{"compound": "Rh4NiSi2", "space_group": "R-3m", "method": "PBEsol", "unit cell volume (hexagonal axes, 21 atoms) [Å³]": 275.6}
{"compound": "CuNa2NiO4", "space_group": "P2/m, monoclinic", "method": "r2SCAN+U", "unit cell volume (Z = 1) [Å³]": 83.36}